Calculated properties

Compound, Symmetry, Method, Electronic band gap at the r2SCAN level without SOC [eV], experimental value
C12H11Br2NO2, P-1, r2SCAN, 2.22, -
YCuOS, P4/nmm, r2SCAN, 1.95, -
Li3AgZr2S6, C2/m, r2SCAN, 0.67, -
CaNbO2N, P2_1/c, r2SCAN, 1.00, "CaNbO2N (perovskite, Pnma): band gap 2.0 eV"
BaLaCuSe3, Pnma, r2SCAN, 1.15, -
Li2Ti2O5, C2/m, r2SCAN, 3.81, -
KLi4NbO5, P-1, r2SCAN, 4.49, -
TlAg2GaSe4, I-4, r2SCAN, 0.13, -